## PtIn8O8 (Fm-3m)
r2SCAN meta-GGA results
electron–LO-phonon coupling constant α$_e$: 0.424
stabilisation energy of the electron polaron: 24 meV
electron polaron mass: 0.14 m₀
valence-band Fröhlich constant: 2.95
hole-polaron binding energy E$_b$: 175 meV
m$_{pol}$ (holes): 12 m₀

## TaMgLaCaO$_6$ (Pc)
r2SCAN meta-GGA results
electron–LO-phonon coupling constant α$_e$: 4.29
stabilisation energy of the electron polaron: 322 meV
mean LO phonon frequency ω$_{LO}$: 70 meV

## ordered Sr$_3$Sb$_{0.5}$P$_{1.5}$ (P2$_1$/m)
r²SCAN+rVV10 and r²SCAN results
electron–LO-phonon coupling constant α$_e$: 0.883
stabilisation energy of the electron polaron: 24 meV
electron polaron mass: 0.32 m₀
valence-band Fröhlich constant: 1.81
hole-polaron binding energy E$_b$: 49 meV

## GaInZnSe$_2$S$_2$ (P1)
r2SCAN meta-GGA results
electron–LO-phonon coupling constant α$_e$: 0.570
stabilisation energy of the electron polaron: 18 meV
electron polaron mass: 0.22 m₀
valence-band Fröhlich constant: 1.33
hole-polaron binding energy E$_b$: 42 meV
mean LO phonon frequency ω$_{LO}$: 31 meV

## Mg$_2$TeO$_5$ (C2/c)
r2SCAN meta-GGA results
electron–LO-phonon coupling constant α$_e$: 1.89
stabilisation energy of the electron polaron: 145 meV
electron polaron mass: 0.67 m₀
valence-band Fröhlich constant: 6.25
mean LO phonon frequency ω$_{LO}$: 75 meV

## Ba6Lu2W3O18 (R-3m)
r2SCAN meta-GGA results
electron–LO-phonon coupling constant α$_e$: 5.35
mean LO phonon frequency ω$_{LO}$: 59 meV

## Mg2GeSe4 (Pnma)
r2SCAN meta-GGA results
electron–LO-phonon coupling constant α$_e$: 0.995
stabilisation energy of the electron polaron: 35 meV
electron polaron mass: 0.55 m₀
valence-band Fröhlich constant: 1.41
hole-polaron binding energy E$_b$: 50 meV
m$_{pol}$ (holes): 1.2 m₀

## GaBaSbO$_5$ (C2/c)
r2SCAN meta-GGA results
electron–LO-phonon coupling constant α$_e$: 1.80
stabilisation energy of the electron polaron: 100 meV
electron polaron mass: 0.48 m₀
valence-band Fröhlich constant: 5.46
hole-polaron binding energy E$_b$: 329 meV
mean LO phonon frequency ω$_{LO}$: 54 meV

## NbInCa$_2$O$_6$ (P2$_1$/c)
r2SCAN meta-GGA results
electron–LO-phonon coupling constant α$_e$: 2.65
stabilisation energy of the electron polaron: 197 meV
electron polaron mass: 1.7 m₀
mean LO phonon frequency ω$_{LO}$: 72 meV

## Nb$_2$Mg$_2$O$_7$ (P$\bar{1}$)
r2SCAN meta-GGA results
electron–LO-phonon coupling constant α$_e$: 6.58
valence-band Fröhlich constant: 5.33
hole-polaron binding energy E$_b$: 445 meV
mean LO phonon frequency ω$_{LO}$: 77 meV

## SrCuInS3 (P21/m)
r2SCAN meta-GGA results
electron–LO-phonon coupling constant α$_e$: 1.03
stabilisation energy of the electron polaron: 33 meV
electron polaron mass: 0.32 m₀
valence-band Fröhlich constant: 3.24
hole-polaron binding energy E$_b$: 107 meV
mean LO phonon frequency ω$_{LO}$: 31 meV

## orthorhombic NaLa(CO3)2 (Pmc21, #26)
r2SCAN meta-GGA results
electron–LO-phonon coupling constant α$_e$: 10.4
valence-band Fröhlich constant: 7.48
mean LO phonon frequency ω$_{LO}$: 53 meV

## KBi(SO4)Cl2 (P212121)
r2SCAN meta-GGA results
electron–LO-phonon coupling constant α$_e$: 8.94
valence-band Fröhlich constant: 8.63
mean LO phonon frequency ω$_{LO}$: 32 meV

## cubic BaSnO3 (Pm-3m)
r2SCAN meta-GGA results
electron–LO-phonon coupling constant α$_e$: 1.21
stabilisation energy of the electron polaron: 72 meV
electron polaron mass: 0.24 m₀
valence-band Fröhlich constant: 3.55
hole-polaron binding energy E$_b$: 218 meV
m$_{pol}$ (holes): 4.3 m₀

## Li2GeF6 (P42/mnm)
r2SCAN meta-GGA results
electron–LO-phonon coupling constant α$_e$: 4.19
stabilisation energy of the electron polaron: 307 meV
electron polaron mass: 2.3 m₀
valence-band Fröhlich constant: 8.78
mean LO phonon frequency ω$_{LO}$: 69 meV

## BaC$_2$S$_2$O$_6$F$_6$ (C2/c)
r²SCAN+rVV10 and r²SCAN results
electron–LO-phonon coupling constant α$_e$: 7.77
valence-band Fröhlich constant: 18.8
mean LO phonon frequency ω$_{LO}$: 36 meV

## BaSiP$_2$O$_8$ (C2/m)
r2SCAN meta-GGA results
electron–LO-phonon coupling constant α$_e$: 2.83
stabilisation energy of the electron polaron: 184 meV
electron polaron mass: 0.95 m₀
mean LO phonon frequency ω$_{LO}$: 63 meV

## WZnMg$_2$N$_4$ (I$\bar{4}$2m)
r2SCAN meta-GGA results
electron–LO-phonon coupling constant α$_e$: 1.05
stabilisation energy of the electron polaron: 81 meV
electron polaron mass: 0.68 m₀
mean LO phonon frequency ω$_{LO}$: 75 meV

## orthorhombic SnCaO$_3$
r2SCAN meta-GGA results
electron–LO-phonon coupling constant α$_e$: 1.85
stabilisation energy of the electron polaron: 120 meV
electron polaron mass: 0.59 m₀
valence-band Fröhlich constant: 5.57
mean LO phonon frequency ω$_{LO}$: 63 meV

## Hg$_2$P$_3$Cl (C2/c)
r2SCAN meta-GGA results
electron–LO-phonon coupling constant α$_e$: 0.823
stabilisation energy of the electron polaron: 13 meV
electron polaron mass: 0.40 m₀
valence-band Fröhlich constant: 1.04
hole-polaron binding energy E$_b$: 17 meV
m$_{pol}$ (holes): 0.67 m₀

## SnZr$_3$O$_8$ (P$\bar{4}$3m)
r2SCAN meta-GGA results
electron–LO-phonon coupling constant α$_e$: 3.35
stabilisation energy of the electron polaron: 238 meV
electron polaron mass: 3.7 m₀
valence-band Fröhlich constant: 5.30
hole-polaron binding energy E$_b$: 389 meV
mean LO phonon frequency ω$_{LO}$: 68 meV

## Zr$_3$Ba$_2$O$_8$ (C2/m)
r2SCAN meta-GGA results
electron–LO-phonon coupling constant α$_e$: 4.03
stabilisation energy of the electron polaron: 280 meV
electron polaron mass: 4.6 m₀
mean LO phonon frequency ω$_{LO}$: 66 meV

## Ag$_2$BaSiSe$_2$S$_2$ (C2)
r²SCAN+rVV10 and r²SCAN results
electron–LO-phonon coupling constant α$_e$: 1.07
stabilisation energy of the electron polaron: 22 meV
electron polaron mass: 0.30 m₀
valence-band Fröhlich constant: 1.37
hole-polaron binding energy E$_b$: 28 meV
m$_{pol}$ (holes): 0.53 m₀

## matteuccite (NaHSO$_4$·H$_2$O)
r2SCAN meta-GGA results
electron–LO-phonon coupling constant α$_e$: 3.25
stabilisation energy of the electron polaron: 192 meV
electron polaron mass: 1.1 m₀
valence-band Fröhlich constant: 15.2
mean LO phonon frequency ω$_{LO}$: 56 meV